Simulation summary

formula  space group  functional  result
C18H32N8O6PtS4  P-1  r2SCAN+rVV10  distance between the nearest nitrogen and hydrogen atoms 1.01 Å; distance between the nearest hydrogen and carbon atoms 1.09 Å; distance between the nearest carbon and oxygen atoms 1.23 Å; distance between the nearest nitrogen and carbon atoms 1.33 Å; distance between the nearest carbon and sulfur atoms 1.73 Å; distance between the nearest platinum and sulfur atoms 2.33 Å
Zr6PdSb2  P-62m  DFT-r2SCAN  distance between the nearest zirconium and palladium atoms 2.70 Å; distance between the nearest zirconium and antimony atoms 3.00 Å
Nb6PtGa  I4/mmm  DFT-r2SCAN  nearest-neighbour Nb–Nb distance 2.80 Å; distance between the nearest niobium and gallium atoms 2.82 Å; distance between the nearest niobium and platinum atoms 2.82 Å
KZnSeF  P63mc  DFT-r2SCAN  distance between the nearest zinc and fluorine atoms 1.96 Å; distance between the nearest zinc and selenium atoms 2.46 Å; distance between the nearest potassium and fluorine atoms 2.55 Å
Sc3BiP2  P63/mmc  DFT-r2SCAN  distance between the nearest scandium and phosphorus atoms 2.61 Å; distance between the nearest scandium and bismuth atoms 3.04 Å
La4Cu3MoO12  P21/m  DFT-r2SCAN  distance between the nearest copper and oxygen atoms 1.82 Å; distance between the nearest molybdenum and oxygen atoms 1.82 Å; distance between the nearest lanthanum and oxygen atoms 2.40 Å
La3CTe  Pnma  r2SCAN+rVV10  distance between the nearest lanthanum and carbon atoms 2.47 Å; distance between the nearest lanthanum and tellurium atoms 3.34 Å
TlFeTeO6  P-31c  r2SCAN+U  distance between the nearest tellurium and oxygen atoms 1.93 Å; distance between the nearest iron and oxygen atoms 2.01 Å; distance between the nearest thallium and oxygen atoms 2.29 Å
SrAcScO4  I4mm  DFT-r2SCAN  distance between the nearest scandium and oxygen atoms 2.03 Å; distance between the nearest strontium and oxygen atoms 2.42 Å; distance between the nearest actinium and oxygen atoms 2.44 Å
CaMg14CoO16  Pmmm  r2SCAN+U  distance between the nearest magnesium and oxygen atoms 2.01 Å; distance between the nearest cobalt and oxygen atoms 2.02 Å; distance between the nearest calcium and oxygen atoms 2.14 Å
orthorhombic lithium hexafluoroferrate(III)  -  r2SCAN+U  distance between the nearest lithium and fluorine atoms 1.86 Å; distance between the nearest iron and fluorine atoms 1.91 Å
C6H12Cl4Hg2N4  Fddd  r2SCAN+rVV10  distance between the nearest carbon and hydrogen atoms 1.09 Å; distance between the nearest carbon and nitrogen atoms 1.47 Å; distance between the nearest mercury and chlorine atoms 2.39 Å